formula, space group, functional, remark, result
KLaSSe, "R3m, rhombohedral", r2SCAN meta-GGA, -, unit cell volume (hexagonal axes) 368.7 Å³; number of formula units Z 3
Pt2Ru3O7, "Cmc2_1, orthorhombic", r2SCAN meta-GGA, -, cell volume V (Z = 4) 546.7 Å³
Al3Co, "Immm, orthorhombic", DFT (PBEsol), -, cell volume 120.0 Å³; number of formula units Z 2
TlNb3O8, "Cmm2, orthorhombic", r2SCAN meta-GGA, -, volume of the unit cell 1289 Å³; number of formula units Z 8
Y3Cu2Al7, R-3m, r2SCAN meta-GGA, -, "unit-cell volume (hexagonal axes, Z = 3) 658.1 Å³"
HfZr2TiO8, "I-4, tetragonal", MACE-MPA-0+D3(BJ) (machine-learned potential), -, cell volume (24 atoms) 268.2 Å³
HfTiMnCo, P4mm, r2SCAN+rVV10, -, unit-cell volume 56.04 Å³; number of formula units Z 1
Sc3CS2, "P-3m1, trigonal", r2SCAN meta-GGA, -, volume of the conventional unit cell 96.24 Å³; number of formula units Z 1
KPu2S6, "Immm, orthorhombic", r2SCAN meta-GGA, -, volume of the unit cell 446.6 Å³; number of atoms in the cell 18
CdSnSeTe, "P3m1, trigonal", PET-OMat-S (machine-learned potential), -, volume of the conventional unit cell (4 atoms) 141.9 Å³; volume per atom 35.48 Å³
HfVTaN3, "P3m1, trigonal", PET-OMat-S (machine-learned potential), -, cell volume V (Z = 1) 62.86 Å³
ammonium pentaborate tetrahydrate (NH4B5O6(OH)4·2H2O), "Aea2, orthorhombic", r2SCAN+rVV10, -, conventional cell volume (Z = 4) 1098 Å³
Ga3AlN3P, "P3m1, trigonal", DFT (PBEsol), -, unit cell volume 208.1 Å³; number of formula units Z 2
tetragonal trinickel phosphide, -, MACE-MPA-0 (machine-learned potential), -, cell volume V 351.1 Å³; number of formula units Z 8
NaLaPb2O6, P4/mmm, optB88-vdW, -, unit cell volume 153.8 Å³; number of formula units Z 1
Ra2YbAmO6, Fm-3m, r2SCAN meta-GGA, -, unit cell volume (Z = 4) 656.8 Å³; volume per atom 16.42 Å³
Fe5Ni6Rh, "Cmmm, orthorhombic", r2SCAN meta-GGA, -, unit cell volume 274.3 Å³; number of atoms in the cell 24
CuPbAsO4, "P-1, triclinic", DFT (PBEsol), -, unit-cell volume (Z = 2) 211.4 Å³
K2RbTi3P3Br6, P-62m, SevenNet-l3i5 (machine-learned potential), -, unit cell volume 446.4 Å³; number of atoms in the cell 15
AuCu2, "P-3m1, trigonal", DFT (PBE), -, volume of the unit cell 43.16 Å³; number of formula units Z 1
Ca2SnPbAsP, P4mm, r2SCAN meta-GGA, -, unit cell volume 163.8 Å³; number of formula units Z 1
ZrOSe, "P4/nmm, tetragonal", r2SCAN+rVV10, -, volume of the conventional unit cell 89.28 Å³; number of atoms in the cell 6; volume per atom 14.88 Å³
ZrNi2In3, "P6/mmm, hexagonal", vdW-DF2, -, cell volume (6 atoms) 123.8 Å³; volume per atom 20.63 Å³
MgGeBi2, "R3m, rhombohedral", r2SCAN+rVV10, -, "unit cell volume (hexagonal axes, 48 atoms) 1401 Å³"
FeIn2, "Fddd, orthorhombic", MACE-MPA-0 (machine-learned potential), not the ground state, unit-cell volume (Z = 8) 475.4 Å³
Ti2NbGe, "P2_1/m, monoclinic", PET-MAD-S 1.6 (machine-learned potential), -, cell volume (8 atoms) 130.6 Å³
Bi2FeAlO6, "C2/m, monoclinic", r2SCAN+U, -, unit cell volume (Z = 4) 533.6 Å³
AsGaO2S, "P4mm, tetragonal", DFT (PBEsol), -, volume of the conventional unit cell (Z = 1) 70.28 Å³
La2FeAlO6, "Fm-3m, cubic", SevenNet-0 (machine-learned potential), -, volume of the conventional unit cell 467.4 Å³; number of atoms in the cell 40
SrVSbO6, "Cm, monoclinic", PET-OMAD-S+D3(BJ) (machine-learned potential), -, cell volume V (18 atoms) 243.4 Å³
La2Ir2Ni, "Immm, orthorhombic", BLYP, -, volume of the conventional unit cell 223.6 Å³; number of formula units Z 2
LiAgMg3Ge2S8, "P-4, tetragonal", r2SCAN meta-GGA, -, unit cell volume 333.0 Å³; number of formula units Z 1; volume per atom 22.20 Å³